DFT results

- V₄AlC₃ MAX phase [P6₃/mmc, No. 194]: DFT (r2SCAN) net magnetic moment 0.00 μB/formula unit
- BiI3-type VBr₃: DFT (LDA) (remark: other calculations of this phase find no net moment) total spin moment 2.0 μB per formula unit
- CaLaFeO₄ [P4/nmm, No. 129]: hybrid DFT (HSE06) total magnetization 0.00 μB per formula unit
- ScNi₂As₂ [I4/mmm, No. 139]: DFT (r2SCAN) net moment m per formula unit 0.00 μ_B
- YNiAl₂ [Cmcm, No. 63]: DFT (r2SCAN) net moment m per formula unit 0.00 μ_B
- SrCuPdF₆ [C2, No. 5]: r²SCAN+U magnetic moment 3.00 μB/formula unit
- BaFe₂ZrO₆ [P4/mmm, No. 123]: LAK (remark: another spin order may be lower) total magnetic moment per formula unit 9.23 μB
- EuAlSi [P63/mmc]: DFT (r2SCAN) net moment m per formula unit 0.00 μ_B
- Li5SiN3 [Imm2]: DFT (r2SCAN) total spin moment 0.00 μB per formula unit
- Au₂O(SeO₃)₂ [Pba2, No. 32]: r²SCAN+rVV10 total spin moment per formula unit 0.00 μB
- Nb₄AuCd [Cmmm, No. 65]: DFT (r2SCAN) total magnetic moment per formula unit 0.00 μB
- Ca₂Ta₂O₇ [P2₁, No. 4]: DFT (r2SCAN) total magnetic moment 0.00 μB per formula unit
- Co₈Pt₃ [C2/m, No. 12]: DFT (PBEsol) magnetic moment 14.81 μB per formula unit
- SrMg4Sb2Te2 [R-3m]: r²SCAN+rVV10 total magnetic moment 0.00 μB per formula unit
- SrMnGeO5 [P63/mmc]: r²SCAN+U total spin moment 0.00 μB/formula unit
- Cu4Zn5CoS10 [R3m]: DFT (r2SCAN) total magnetic moment per formula unit 0.00 μB
- Nb6CoGa3 [Amm2]: DFT (r2SCAN) magnetic moment per formula unit 0.00 μB
- LiInO₂ [P4₁2₁2, No. 92]: DFT (r2SCAN) net magnetic moment 0.00 μB per formula unit
- Sr₃CdIrO₆ [R3̄c, No. 167]: HSEsol magnetic moment 1.00 μB/formula unit
- LiCa₃NbN₄ [I4₁/a, No. 88]: DFT (r2SCAN) total spin moment 0.00 μB/formula unit
- CrAgTe₄ [P2/m, No. 10]: hybrid DFT (HSE06) (remark: not the ground state) net magnetic moment 3.00 μB/formula unit
- Gd2CoSn6 [Cmmm]: DFT (r2SCAN) magnetic moment 0.00 μB/formula unit
- Mn₆Al₆Si₅ [I4/mmm, No. 139]: r²SCAN+rVV10 total magnetic moment per formula unit 0.00 μB
- Sc3Ge6N11 [P4bm]: r²SCAN+rVV10 total magnetic moment 0.00 μB per formula unit
- CoAgNi [P3m1, No. 156]: DFT (r2SCAN) (remark: doubtful) net magnetic moment 0.00 μB/formula unit
- RbGaPaCl₆ [P3̄1c, No. 163]: r²SCAN+rVV10 net moment per formula unit 1.00 μB
- SrCuF4 [I4/mcm]: r²SCAN+U total magnetic moment 0.00 μB/formula unit
- MnZn₂ [Pmn2₁, No. 31]: DFT (r2SCAN) net moment per formula unit 0.00 μB
- NaTbO₂ [I4₁/amd, No. 141]: LDA+U (remark: other calculations of this phase find no net moment) net moment per formula unit 6.0 μB
- CaPt₅Si₁₂ [C2/m, No. 12]: DFT (r2SCAN) total spin moment 0.00 μB per formula unit
- Pt₂Cu₂Mn [R3̄m, No. 166]: DFT (r2SCAN) (remark: not the ground state) net moment m per formula unit 4.03 μ_B
- CsNb₃S₆ [P1, No. 1]: DFT (r2SCAN) magnetic moment per formula unit 0.11 μB